Computed values

W12TaMo intermetallic (space group P-1); GFN1-xTB (tight binding); unit cell volume 235.5 Å³; number of atoms in the cell 14; volume per atom 16.82 Å³
SrIr4Ge6 (space group I-42m); DFT (r2SCAN); unit cell volume 398.6 Å³; number of atoms in the cell 22
ordered Ba1.5Sr0.5NdZn6 (space group Imm2); DFT (r2SCAN); unit cell volume 892.8 Å³; number of atoms in the cell 36
PtSi2 (space group Pnnm); DFT (PBEsol); unit cell volume (Z = 2) 94.52 Å³
titanium niobium aluminum carbide TiNbAlC (space group P-3m1); DFT (LDA); unit cell volume (8 atoms) 109.7 Å³
BAs (boron arsenide) (space group P6_3/mmc); r2SCAN+rVV10; unit cell volume (4 atoms) 73.71 Å³
PdAu2In intermetallic (space group P3m1); DFT (r2SCAN); unit cell volume (4 atoms) 72.75 Å³; volume per atom 18.19 Å³
ZrOSe (space group P4/nmm); PET-OMat-S (machine-learned potential); unit cell volume (6 atoms) 91.42 Å³
ordered WNi3Mg1.5Zn0.5 (space group I4mm); MS-B86bl; unit cell volume 314.2 Å³; number of atoms in the cell 24
AlB2PAs2 (space group Imm2); PET-MAD-S 1.6 (machine-learned potential); unit cell volume (12 atoms) 188.2 Å³
actinium lutetium oxide AcLu3O6 (space group Cm); DFT (PBEsol); unit cell volume (20 atoms) 279.0 Å³
GeSb2S4 (space group I-4m2); rev-vdW-DF2; unit cell volume 323.7 Å³; number of atoms in the cell 14
PNCl2 (phosphonitrilic chloride) (space group I-42d); r2SCAN+D4; unit cell volume (Z = 8) 730.2 Å³
ordered Zr0.5Ti0.5PtPd2 (space group P4/mmm); HISS; unit cell volume (8 atoms) 122.2 Å³; volume per atom 15.27 Å³
Zn3SeTe2 (space group P3m1); DFT (PBEsol); unit cell volume (12 atoms) 312.4 Å³; volume per atom 26.03 Å³
Al2Zn4AgLiO8 (space group Pc); DFT (r2SCAN); unit cell volume (Z = 2) 371.5 Å³; volume per atom 11.61 Å³
Hg4SSe3 (space group Amm2); SCAN+rVV10; unit cell volume 447.7 Å³; number of atoms in the cell 16
palladium tin sulfide PdSnS (space group Pca2_1); DFT (PBEsol); unit cell volume 228.1 Å³; number of formula units Z 4; volume per atom 19.01 Å³
ordered LiSn0.5Si0.5S2 (space group I-42m); hybrid DFT (HSE06); unit cell volume 316.2 Å³; number of atoms in the cell 16; volume per atom 19.76 Å³
ordered MgSn0.5Ge0.5P2 (space group I-4); r2SCANh; unit cell volume 374.1 Å³; number of atoms in the cell 16
Ba2KPCl2 (space group P-3m1); r2SCAN+rVV10; unit cell volume (Z = 1) 200.6 Å³; volume per atom 33.43 Å³
NaSrHgBi (space group Amm2); r2SCAN+rVV10; unit cell volume 263.5 Å³; number of atoms in the cell 8
Zr4Si4Te2SeS (space group I4mm); DFT (PBEsol); unit cell volume 462.7 Å³; number of formula units Z 2
potassium tantalum nickel selenide K2TaNiSe4 (space group C2/c); r2SCAN+rVV10; unit cell volume 904.0 Å³; number of atoms in the cell 32